First-principles data

DFT-PBEsol gives the barium gallium tantalum oxide Ba₂GaTaO₆ in Fm3̄m, no. 225 a cell volume of 518.5 Å³ and a number of formula units Z of 4. DFT-r2SCAN predicts that the lithium nickel molybdenum oxide LiNi₃Mo₄O₁₆ in P2, no. 3 has a cell volume of 250.6 Å³, a number of atoms in the cell of 24 and a volume per atom of 10.44 Å³. r2SCAN+rVV10 gives the actinium antimonide AcSb₂ in C2/m, no. 12 a cell volume (12 atoms) of 390.5 Å³ and a volume per atom of 32.54 Å³. DFT-r2SCAN predicts that GeS₄Sc₂ in Pnma, no. 62 has a cell volume of 593.6 Å³ and a number of atoms in the cell of 28. MACE-MPA-0 (machine-learned potential) predicts that S₃SeSn₄ in P4/mmm, no. 123 has a cell volume of 206.6 Å³ and a number of formula units Z of 1. DFT-r2SCAN predicts that PtSSb in P2₁3, no. 198 has a cell volume of 243.5 Å³, a number of atoms in the cell of 12 and a volume per atom of 20.29 Å³. SOGGA11 gives Hf₁₁Mo intermetallic in Immm, no. 71 a cell volume of 546.5 Å³ and a number of atoms in the cell of 24. MACE-MPA-0 (machine-learned potential) gives Nb₄PdAg intermetallic in Cmmm, no. 65 a cell volume (Z = 2) of 209.4 Å³ and a volume per atom of 17.45 Å³. PET-OMat-S (machine-learned potential) gives Ga₄N₃P in P3m1, no. 156 a cell volume (Z = 1) of 109.8 Å³ and a volume per atom of 13.72 Å³. r2SCAN+rVV10 predicts that the calcium bismuth telluride Ca₈Bi₅Te in I4̄, no. 82 has a cell volume of 876.1 Å³ and a number of atoms in the cell of 28. DFT-PBEsol predicts that Rb2AuCuTe2 in P-6m2 has a cell volume (6 atoms) of 190.6 Å³ and a volume per atom of 31.76 Å³. PET-OMAD-S+D3(BJ) (machine-learned potential) gives As₃BGa₂ in P3m1, no. 156 a cell volume of 114.2 Å³ and a number of atoms in the cell of 6.